crystal	symmetry	system	theory	result	measured
chalcopyrite CuGaS₂	I4̄2d, #122	-	an independent-particle absorption spectrum (r2SCAN+rVV10, shifted to HSE06's gap)	theoretical energy of the absorption threshold above the fundamental gap 0.12 eV; optical anisotropy Δn (589 nm) 0.005; optical constant n at 589 nm 2.80	size of the birefringence 0.0057 (ne < no), refractive index 2.67 (chalcopyrite)
La2Ti4O11	P21	gap: HSE06, wavelength: 589, thickness: 500	an independent-particle absorption spectrum (r2SCAN, shifted to HSE06's gap)	theoretical energy of the absorption threshold above the fundamental gap 0.06 eV; optical constant n at 589 nm 2.43; optical anisotropy Δn (589 nm) 0.148	-
cubic BaTiO₃	-	gap: HSE06, wavelength: 589, thickness: 500	an independent-particle absorption spectrum (r2SCAN, shifted to HSE06's gap)	theoretical energy of the absorption threshold above the fundamental gap 0.08 eV; optical constant n at 589 nm 2.41; optical anisotropy Δn (589 nm) 0.000	refractive index 2.4 (cubic perovskite, single crystal); BaTiO3 (tetragonal, P4mm): size of the birefringence 0.072 (single crystal, at 546.1 nm)